stranskiite (CuZn₂(AsO₄)₂) / r²SCAN and HSE06 / static permittivity: 8
pseudowollastonite-type strontium metagermanate / r²SCANh / static permittivity: 8; vs experimental value: SrGeO3 (perovskite, Pm-3m): static permittivity = 100 (approximate, powdered compact, capacitance at 100 kHz, decompressed high-pressure phase, far-IR reflectivity and capacitance)
LaSiO₃F (P6̄2c, No. 190) / r²SCAN / static permittivity: 12
La₃O₃S (R3̄, No. 148) / r²SCAN / static permittivity: 19
Sr₃Ga₄O₉ (P1̄, No. 2) / r²SCAN / static permittivity: 9
Al₂TeSe₄ (I4/m, No. 87) / r²SCAN / static permittivity: 17
SrTaF7 (P21/m) / r²SCAN0 / static permittivity: 8
barium magnesium tetrafluoride (Cmc2₁, No. 36) / BLYP / static permittivity: 13; vs experimental value: BaMgF4 (Cmc21): static permittivity = 10 (film)
zirconium orthogermanate (Cmmm, No. 65) / PBEsol / static permittivity: 24
KHoS₂ (R3̄m, No. 166) / r²SCAN and r²SCAN+rVV10 / static permittivity: 11
CaFeO₂Cl (C2/m, No. 12) / r²SCAN+U and HSE06 / static permittivity: 10
Mg₅SSeTe₃ (R3m, No. 160), -1.6% [0001] uniaxial strain / PBEsol / static permittivity: 8
Bi₂ScAlO₆ (R3, No. 146), ε_biax = +1.5% in the (0001) plane, all other strains zero / r²SCAN+D3(BJ) / static permittivity: 40
Rb₃AuC₄N₄ (R3c, No. 161) / PBEsol / static permittivity: 7
CsRbMg₂Sb₂ (P4mm, No. 99) / r²SCAN / static permittivity: 11
Na₃GaS₃ (P2₁/c, No. 14) / r²SCAN / static permittivity: 10
scheelite lanthanum orthoniobate, +1.5% [001] uniaxial strain / PBEsol / static permittivity: 18; vs experimental value: unstrained LaNbO4 (C2/c): static permittivity = 20 (ceramic, microwave frequency)
Na₂PbHgCl₆ (R3, No. 146), -1.5% [11̄00] uniaxial strain / r²SCAN / static permittivity: 12
RbCr₅S₈ (C2/m, No. 12) / r²SCAN and HSE06 / static permittivity: 12
distrontium cerium oxide (Pbam, No. 55) / r²SCAN / static permittivity: 15
ThPtSn (F-43m) / r²SCAN / static permittivity: 24
beta-cobalt tetraborate / r²SCAN+U and HSE06 / static permittivity: 9
aluminium arsenite (R3̄, No. 148) / r²SCAN0 / static permittivity: 6
BaTi4O9 (Pmmn) / HSE06 / static permittivity: 47; vs experimental value: static permittivity = 38 (ceramic, at 4 GHz)
TiO2-II (Pbcn) / r²SCANh / static permittivity: 62; vs experimental value: TiO2 (rutile, P42/mnm): static permittivity = 85 (microwave substrate)
Cs2U2O6BrCl (Pm) / PBEsol / static permittivity: 10
Ba2VO(PO4)2 (C2/c) / r²SCAN+U and HSE06 / static permittivity: 9
Cs₂K₂TeO₅ (P4₂/mnm, No. 136) / r²SCAN / static permittivity: 9
Na2LaTlI6 (R3), at 2 GPa / r²SCAN / static permittivity: 8
Sn₂SiGeO₈ (I4̄m2, No. 119) / r²SCAN+D3(BJ)-ATM / static permittivity: 14
zinc-blende AlAs (F-43m) / r²SCAN / static permittivity: 10; vs experimental value: static permittivity = 10.1 (zincblende, 298 K)
CuBO₂ (I4̄2d, No. 122) / r²SCAN / static permittivity: 10